formula & space group & theory & result \\
\hline
yttrium scandium titanium germanide YScTi$_{2}$Ge$_{2}$ & P4mm & r²SCAN & mean Bader atomic volume of yttrium 16.5 Å^3; mean Bader atomic volume of scandium 13.2 Å^3; mean Bader atomic volume of titanium 14.3 Å^3; mean Bader atomic volume of germanium 30.6 Å^3 \\
C$_{4}$H$_{10}$O$_{3}$S & P2$_{1}$/c & r2SCAN+rVV10 & mean Bader atomic volume of carbon 8.1 Å^3; mean Bader atomic volume of hydrogen 5.3 Å^3; mean Bader atomic volume of oxygen 16.3 Å^3; mean Bader atomic volume of sulfur 16.7 Å^3 \\